Simulation summary

With r2SCAN, we obtain for HfNb8 (C2/m) a product of resistivity and electron mean free path along the least favourable axis of 9.34 ×10⁻¹⁶ Ω m². With r2SCAN, we obtain for Ba5AuZn4 (P4/mmm) a dip position in the reflection spectrum of 630 nm and a R at the reflectance dip of 48 %.